Q: What does r2SCAN give for In2 Mg1 Ni2 (space group P-3m1) (remark: metallic, and in good metals electrons carry most of the heat)?
A: The B/G ratio is 1.93, the P-wave velocity V$_P$ is 4.77 km/s, the transverse elastic wave velocity v$_t$ is 2.64 km/s, the v$_m$ is 2.94 km/s, the θ$_{Debye}$ is 340 K and the κ$_L$,min is 0.84 W m⁻¹ K⁻¹.

Task: estimate the r2SCAN result for Ca2 Ga4 In1 Zn3 (space group P-4m2).
Answer: real permittivity ε′ at 633 nm -0.79 and imaginary part of the relative permittivity at 633 nm 24

Q: What does r2SCAN give for anti-Ruddlesden–Popper Ca$_4$Bi$_2$O ([001]–[110] shear strain: +4.5%)?
A: The strain-induced change in total energy is 4.790 meV per atom and the σ$_{shear}$ is 1.296 GPa.

Task: estimate the r2SCAN result for Co7 Sc2 (space group C2/m).
Answer: main component V$_{zz}$ of the EFG tensor at Sc 2.57 ×10²¹ V/m², EFG asymmetry (Sc) 0.04, magnitude of e²qQ/h at the Sc site 13.7 MHz and highest nuclear quadrupole resonance frequency of scandium 2.93 MHz